Simulation summary

hexagonal Mo₃N₄Ti [P6̄m2] was studied in DFT-PBEsol, where its cell volume V equals 77.69 Å³ and its number of atoms in the cell equals 8.

Within DFT (LDA), δ-WN [P-6m2] is found to have a volume of the unit cell of 19.67 Å³ and a number of atoms in the cell of 2.

tetragonal CuFe [I4₁/amd] was studied in MACE-MPA-0 (machine-learned potential), where its unit cell volume equals 95.48 Å³ and its number of formula units Z equals 4.

Within DFT-r2SCAN, NiBeSi [Pnma] is found to have a volume of the conventional unit cell (Z = 4) of 121.3 Å³ and a volume per atom of 10.11 Å³.

monoclinic Hf₃S₈Zr [C2/m] was studied in DFT-r2SCAN, where its unit cell volume equals 534.9 Å³, its number of formula units Z equals 2 and its volume per atom equals 22.29 Å³.

trigonal Au₇CuPd [P312] was studied in PET-OMat-S (machine-learned potential), where its unit cell volume equals 153.3 Å³, its number of atoms in the cell equals 9 and its volume per atom equals 17.03 Å³.

tetragonal MgO₂Sn [P4/nmm] was studied in rev-vdW-DF2, where its conventional cell volume equals 118.9 Å³ and its number of formula units Z equals 2.

Within DFT-r2SCAN, InGaO2 [Amm2] is found to have a cell volume of 472.3 Å³ and a number of atoms in the cell of 32.

Sn3PtSe8 [C2/m] was studied in rev-vdW-DF2, where its volume of the unit cell equals 600.2 Å³ and its number of formula units Z equals 2.

Ti4Al3Ag [I4/mmm] was studied in DFT-r2SCAN, where its cell volume (16 atoms) equals 259.6 Å³.

Within r²SCAN+U, rhombohedral FeMg₂O₆Os [R3] is found to have a unit cell volume (hexagonal axes, 30 atoms) of 309.9 Å³.

Within DFT-r2SCAN, PtGaAl [R-3m] is found to have a unit cell volume (hexagonal axes) of 310.3 Å³ and a number of formula units Z of 6.